Simulation summary

olivine-type Mn$_2$SiS$_4$ by DFT (r2SCAN) (remark: without scattering by spins) => lattice thermal conductivity along the a axis at 300 K from the Boltzmann transport equation with r2SCAN 1.69 W m⁻¹ K⁻¹, r2SCAN lattice thermal conductivity κ$_L$ in the b direction at 300 K from the phonon Boltzmann equation 2.42 W m⁻¹ K⁻¹, c-axis lattice thermal conductivity at 300 K from the Boltzmann transport equation with r2SCAN 3.40 W m⁻¹ K⁻¹, isotropic average of the lattice thermal conductivity tensor at 300 K without isotopic disorder (phonon Boltzmann equation, r2SCAN meta-GGA) 2.53 W m⁻¹ K⁻¹, maximum directional lattice thermal conductivity at 300 K from the Boltzmann transport equation with r2SCAN 3.40 W m⁻¹ K⁻¹